Calculated properties

hexagonal Mo$_{2}$SeS$_{3}$ [P$\bar{6}$m2, no. 187] (at 600 K) was studied in r²SCAN+rVV10, where its frequency below which heat is carried in 100 nm grains (50%) equals 114 cm-1 and its frequency below which heat is carried in 100 nm grains (90%) equals 174 cm-1.
The Al-Hf pair (Al$_\text{Zr}$–Hf$_\text{Zr}$) in m-zirconia was studied in r²SCAN (remark: the host may rearrange around Al_Zr–Hf_Zr(+1)), where its transition level above valence band (+1/0) equals 0.02 eV.